Simulation summary

Cu4Zn2SiGeS8 [No. 5] by PET-OMAD-S (machine-learned potential) => G_VRH 34.92 GPa, VRH Young's modulus 92.10 GPa, highest Γ-point phonon frequency of the simulation cell 477.8 cm-1, alloy formation enthalpy from the I-4 parent compounds Cu2ZnGeS4 and Cu2ZnSiS4 1.286 meV per atom, ν (Hill average) 0.319, longitudinal wave velocity of the polycrystalline aggregate 5.517 km s⁻¹